First-principles data

TlBi(SeO3)2 (space group P-3m1) by r2SCAN meta-GGA → unit cell volume 225.1 Å³, number of formula units Z 1
Dy6TmS8 (space group Fm-3m) by r2SCAN meta-GGA → unit cell volume 1325 Å³, number of atoms in the cell 60, volume per atom 22.08 Å³
Mg2Hf2Pt4SbAs3 (space group C2) by r2SCAN meta-GGA → unit cell volume 470.8 Å³, number of formula units Z 2, volume per atom 19.62 Å³
NaVTe2 (space group C2/m) by r²SCAN+rVV10 → unit cell volume (8 atoms) 206.9 Å³, volume per atom 25.86 Å³
CeCm3(PO4)4 (space group Cm) by r²SCAN+U → unit cell volume (48 atoms) 627.8 Å³, volume per atom 13.08 Å³
LiCuTe (space group F-43m) by HSE06 hybrid DFT → unit cell volume 244.6 Å³, number of formula units Z 4
Ga2PAs (space group Pmn2_1) by r2SCAN meta-GGA → unit cell volume 173.4 Å³, number of formula units Z 2
AlNi6Cu (space group P4/mmm) by EAM (force field) → unit cell volume 92.35 Å³, number of atoms in the cell 8
Mo4S7Se (space group Pm) by PET-OMAD-S+D3(BJ) (machine-learned potential) → unit cell volume (12 atoms) 199.0 Å³
Rb2SrCdF6 (space group Fm-3m) by r2SCAN meta-GGA → unit cell volume (40 atoms) 761.2 Å³
CsCl-type LiAg by PBE+D3(BJ) → unit cell volume (Z = 1) 29.32 Å³
FrAlH4 (space group I4_1/amd) by r2SCAN meta-GGA → unit cell volume 481.7 Å³, number of formula units Z 4
nitrogen oxychloride (space group P2_1/m) by optB86b-vdW → unit cell volume (Z = 2) 104.8 Å³, volume per atom 17.47 Å³
P4Se5S (space group Cm) by PBE+D3(BJ) → unit cell volume 412.2 Å³, number of formula units Z 2
Mg2TiHfO6 (space group R3) by LAK → unit cell volume (hexagonal axes, 30 atoms) 328.3 Å³
GeSn5C2 (space group R3m) by PET-MAD-S 1.6 (machine-learned potential) → unit cell volume (hexagonal axes) 532.6 Å³, number of formula units Z 3